CaNi2Al9 [P6/mmm]
functional: r2SCAN
shear modulus of elasticity: 53.7 GPa
elastic modulus (E): 134 GPa
Poisson's ratio σ: 0.25
volumetric mass density: 3.23 g/cm^3
bulk modulus −V(∂P/∂V): 89.0 GPa
Ranganathan–Ostoja-Starzewski anisotropy index: 0.11